First-principles data

Calculations on dry ice (CO2) with rev-vdW-DF2 yield a total magnetic moment of 0.00 μB/formula unit. With BEEF-vdW, we obtain for Mn3SnC (manganese tin carbide) in Cmcm, no. 63 (remark: another spin order may be lower) a total magnetic moment of 6.75 μB/formula unit. Calculations on LuFeAlO4 in Cm with AM05 (remark: another spin order may be lower) yield a total magnetic moment of 4.00 μB/formula unit. With r²SCAN+rVV10, we obtain for Ba2TiSiO6 in Cm, no. 8 a total magnetic moment of 0.00 μB/formula unit. Calculations on LiIrCu intermetallic in C2/m, no. 12 with r2SCAN meta-GGA yield a total magnetic moment of 0.00 μB/formula unit. With PBEsol+SOC, we obtain for MnCu3Al2 in P4/mmm (remark: not the ground state) a total magnetic moment of 3.57 μB/formula unit. Calculations on Nb8Ga in Fmmm with r2SCAN meta-GGA yield a total magnetic moment of 0.00 μB/formula unit. Calculations on ScIrCo4 intermetallic in F-43m, no. 216 with r2SCAN meta-GGA (remark: another spin order may be lower) yield a total magnetic moment of 7.37 μB/formula unit.